First-principles data

| formula | space group | functional | result |
|---|---|---|---|
| NpRhBa$_{2}$S$_{6}$ | C2/m | DFT-r2SCAN | magnetization 0.095 T |
| Pu$_{2}$CrNaN$_{4}$ | Cmcm | DFT-r2SCAN | magnetization 1.05 T; P(E$_{F}$) 100 % |
| TiNbFe2 | P4/mmm | DFT-r2SCAN | magnetization 0.29 T; P(E$_{F}$) 0.0 % |
| Np$_{3}$ScLi$_{4}$S$_{8}$ | R$\bar{3}$m | DFT-r2SCAN | magnetization 0.42 T |
| Mn$_{4}$Li$_{3}$O$_{8}$ | C2/m | r²SCAN+U | magnetization 0.081 T |
| CeNiSi | I41md | DFT-r2SCAN | magnetization 0.12 T; P(E$_{F}$) 38 % |
| ZnLiF$_{4}$ | P2$_{1}$/c | DFT-r2SCAN | magnetization 0.18 T |
| CdHgAg$_{2}$F$_{8}$ | F222 | DFT-r2SCAN | magnetization 0.14 T |
| Cs2Mg3MoF12 | C2/m | r²SCAN+U | magnetization 0.082 T |
| Am$_{2}$CeO$_{6}$ | P$\bar{3}$m1 | DFT-r2SCAN | magnetization 0.99 T; P(E$_{F}$) 100 % |
| YScMgCo | P4mm | DFT-r2SCAN | magnetization 0.14 T; P(E$_{F}$) 84 % |
| Ni$_{2}$Fe$_{3}$N | P4$_{1}$32 | DFT-r2SCAN | magnetization 1.80 T; P(E$_{F}$) -86 % |
| VYF$_{6}$ | Fm$\bar{3}$m | r²SCAN+U | magnetization 0.17 T |
| Pd$_{9}$NiMn$_{2}$ | P4/mmm | DFT-r2SCAN | magnetization 0.81 T |
| RhCo$_{4}$Hf$_{5}$ | P4/mmm | DFT-r2SCAN | magnetization 0.33 T; P(E$_{F}$) 49 % |
| VMn$_{2}$Se$_{6}$ | C2/m | r²SCAN+rVV10 | magnetization 0.43 T; P(E$_{F}$) 70 % |